Simulation summary

PET-OMAD-S (machine-learned potential) gives yttrium monotelluride (YTe) (space group No. 187) an entropy at 298.15 K of 79.66 J/(mol K).

GGA-PBEsol predicts that nickel monoaluminide (NiAl) (space group No. 187) has an entropy at 298.15 K of 50.80 J/(mol K). In the lab, NiAl (cubic, Pm-3m) shows a standard entropy of 54.1 J/(mol K) (298 K).